With r²SCAN, we obtain for Er$_2$FeSi$_2$ [C2/m, no. 12] an average Bader charge of Er of 1.47 e, an average Bader charge of Fe of -0.39 e and an average Bader charge of Si of -1.27 e.

Calculations on scandium(III) hydroxide [R-3, no. 148] with r²SCAN yield an average Bader charge of Sc of 2.18 e, an average Bader charge of O of -1.33 e and an average Bader charge of H of 0.61 e.

With r²SCAN, we obtain for Sr2TaNiS5 [P21] an average Bader charge of Sr of 1.53 e, an average Bader charge of Ni of 0.54 e, an average Bader charge of Ta of 2.08 e and an average Bader charge of S of -1.13 e.

With r²SCAN+rVV10, we obtain for K3PbIn3I8 [R-3m] an average Bader charge of K of 0.82 e, an average Bader charge of Pb of 1.02 e, an average Bader charge of In of 0.65 e and an average Bader charge of I of -0.68 e.

Calculations on SrCa$_2$Au$_4$ [Immm, no. 71] with r²SCAN yield an average Bader charge of Sr of 1.47 e, an average Bader charge of Ca of 1.41 e and an average Bader charge of Au of -1.07 e.

With r²SCAN+rVV10, we obtain for HgSb2F12 [P-1] an average Bader charge of Hg of 1.45 e, an average Bader charge of Sb of 3.39 e and an average Bader charge of F of -0.69 e.

Calculations on LiPa$_2$Pt$_3$ [C2/m, no. 12] with r²SCAN yield an average Bader charge of Li of 0.85 e, an average Bader charge of Pa of 1.79 e and an average Bader charge of Pt of -1.48 e.

Calculations on lanthanum cobalt phosphide oxide [P4/nmm, no. 129] with r²SCAN yield an average Bader charge of La of 1.99 e, an average Bader charge of Co of 0.14 e, an average Bader charge of P of -0.80 e and an average Bader charge of O of -1.34 e.

Calculations on ordered In$_{0.25}$Ga$_{0.75}$Te [P6$_3$mc, no. 186] with r²SCAN+rVV10 yield an average Bader charge of In of 0.59 e, an average Bader charge of Ga of 0.48 e and an average Bader charge of Te of -0.51 e.

Calculations on CaLa2Ga6 [P6/mmm] with r²SCAN yield an average Bader charge of Ca of 1.41 e, an average Bader charge of La of 1.47 e and an average Bader charge of Ga of -0.72 e.

With r²SCAN, we obtain for LaMgPtAl [Cmc2$_1$, no. 36] an average Bader charge of La of 1.32 e, an average Bader charge of Mg of 1.42 e, an average Bader charge of Pt of -3.21 e and an average Bader charge of Al of 0.47 e.

With r²SCAN, we obtain for Y$_4$RhPt$_3$ [Pmm2, no. 25] an average Bader charge of Y of 1.72 e, an average Bader charge of Rh of -1.61 e and an average Bader charge of Pt of -1.75 e.